[r2SCAN with HSE06 band edges] Sr2Zn2O2SeS in #156, F_O center, 1c (2/3, 1/3, 0.94), at the chemical potentials most favorable to the defect (remark: further charges may be stable): formation energy at the VBM for charge state +1 = -1.21 eV, formation energy at the VBM for charge state -1 = 4.63 eV
[HSE06] Ce2TaS6 in #14: max abs(m) in Ce atomic spheres = 0.83 μB, max abs(m) in S atomic spheres = 0.14 μB
[r2SCAN] Cu2Cr3SnS8 in R-3m: maximum phonon wavenumber = 374 cm^-1, mean phonon frequency = 231 cm^-1, Debye temperature θD from the average phonon frequency = 443 K, largest gap in the phonon spectrum = 10 cm^-1, ZPVE = 42.9 meV per atom, specific heat at constant volume at 298 K = 0.473 kJ/(kg K)
[TASK] In4AsP3 in Amm2: calculated TASK band gap indirectness (E_dir − Eg) = 0.00 eV
[r2SCAN+U] CaTiVO5 in C2/c: total magnetic moment per atom = 0.12 μB/atom
[PBEsol] BaAl2ZrO6 in #14: frequency of the lowest Γ-point optical mode (negative values denote imaginary frequencies) = -62.46 cm^-1
[r2SCAN] Be5STe4 in #160, (10-10) in-plane biaxial strain of +1%: average volume per atom = 21.3 A^3/atom
[PET-OMat-S (machine-learned potential)] HfTiTe4 in #10 (remark: doubtful: it includes the strain energy of another functional's geometry): heat of formation = -0.75 eV atom⁻¹
[r2SCAN] V2Ni3Ir4 in C2/m: total magnetic moment per atom = 0.15 μB/atom
[r2SCAN+rVV10] Cs4LaCe3S8 in #166: electron occupation of the 5p subshell per cesium atom = 6.0, Cs 5p-band center vs. VBM (occupied states) = -9.60 eV, electron occupation of the 5d subshell per lanthanum atom = 1.7, electron occupation of the 4f subshell per lanthanum atom = 0.2, La 4f-band center vs. VBM (occupied states) = -2.48 eV, electron occupation of the 5d subshell per cerium atom = 1.7
[r2SCAN] SrHgO2 in R-3m: electric field gradient (EFG) Vzz at strontium nuclei = 5.65 ×10²¹ V/m², Sr quadrupolar asymmetry parameter ηQ = 0.00, magnitude of CQ(Sr) = 41.7 MHz, highest pure quadrupole resonance frequency of strontium = 6.94 MHz, electric field gradient (EFG) Vzz at oxygen nuclei = 13.4 ×10²¹ V/m², O quadrupolar asymmetry parameter ηQ = 0.00
[PBEsol] Ho3Pt2Al4 in #174: average volume per atom = 19.4 A^3/atom
[r2SCAN] Fe in Fm-3m: ρ = 7.38 g/cm3, E_compound − E_competing phases = 285 meV per atom, E_coh = 4.38 eV atom⁻¹, D(EF) = 0.87 per eV per atom [observed: Fe (bcc, Im-3m): density = 7.9 g/cm³ (298 K); Fe (α, Im-3m): cohesive energy = 4.29 eV per atom]
[r2SCAN+rVV10] LaSn3Se6 in #11: heat of formation = -0.87 eV atom⁻¹
[r2SCAN+U shifted to the HSE06 gap] V2O3F in #63: na(589 nm) = 3.37, n (E ∥ b, λ = 589 nm) = 2.99, RI at 589 nm (along c) = 3.16
[r2SCAN] ScRhSb in F-43m: plasma frequency ωp = 4.4 eV, ⟨v_F²⟩^(1/2) = 0.42 ×10⁶ m/s, Fermi-level density of states g(EF) summed over spin = 0.87 per eV per atom, electron-phonon coupling parameter λep = 0.48, electron–phonon transport coupling constant λtr = 0.49, phonon energy at which the cumulative transport electron-phonon coupling reaches half its total = 17 meV
[HSE06] zinc-blende GaAs in F-43m, As on Ga's site next to Se on As's site: net spin moment at charge +1 = 0 μB
[r2SCAN+rVV10 shifted to the HSE06 gap] CsSnBrCl2 in #140: ordinary refractive index at 589 nm = 2.33, RI at 589 nm (along c) = 2.74
[r2SCAN] CdPdCl4 in #14: electronic band gap at the r2SCAN level without SOC = 1.08 eV
[HSE06] Ti6PtIn in #200, under an applied pressure of 1.5 GPa: mean density of states in a window of roughly ±0.2 eV centred on EF = 0.596 states/eV per atom
[HSE06] BiInSnGeTe6 in R3: calculated smallest direct band-gap energy Eg,dir = 1.42 eV
[rVV10] Sn2PtS3Se3 in Cm, at 2 GPa: calculated Eg = 0.24 eV
[r2SCAN+rVV10] Rb4AgCl6 in #128: E above hull = 35 meV per atom, E_coh = 3.14 eV atom⁻¹, ρ = 3.37 g/cm3
[PET-OMat-S (machine-learned potential)] Ni3PtPd3Al in C2/c: average volume per atom = 13.5 A^3/atom
[r2SCAN] Zr4SiTe2 in #140: density of states at the Fermi level = 0.61 per eV per atom
[HSE06] La2H4S in R-3m: calculated Eg = 2.80 eV
[r2SCAN+rVV10] MgZnSe2 (100) surface in #31, MgZnSe2-terminated, with MgZnSe2 beneath, from the bulk band edges: surface IP = 6.21 eV
[r2SCAN] MoPt2-type VPt2 (110) surface in #71, VPt2-terminated, with VPt2 beneath: surface energy σ = 2.06 J/m²
[r2SCAN+rVV10] CoNiAl6 (11-20) surface in #160, 6.9 Å slab (remark: doubtful: it includes the strain energy of another functional's geometry): surface energy σ = 1.41 J/m²
[r2SCAN] Ta6W5Mo in #71: DOS at the Fermi level (SOC included) = 0.78 per eV per atom
[r2SCAN+rVV10] P63/mmc NiSb(10-11) on P-3m1 Sb2Te(0001): ideal work of separation (W_sep) = 1.25 J/m², shortest interatomic distance across the interface = 2.42 Å, work function of NiSb minus that of Sb2Te = 0.110 eV
[r2SCAN] MnFe2Co3Sn6 in P2/m: average volume per atom = 18.1 A^3/atom